First-principles data

crystal  symmetry  functional  unit-cell volume (24 atoms) [Å³]  volume per atom [Å³]
CaSeO4  Cmcm, no. 63  DFT-r2SCAN  334.4  13.93